- NiPtMo2 (Pmmm): LDA volume of the conventional unit cell (4 atoms) 54.25 Å³, volume per atom 13.56 Å³
- AlPtW (P4/nmm): EAM (force field) volume of the conventional unit cell 95.97 Å³, number of atoms in the cell 6